Computed values

r2SCAN+rVV10 predicts that LiVS2 (lithium vanadium disulfide) (P31m, trigonal) has a bulk modulus B0 of 68 GPa.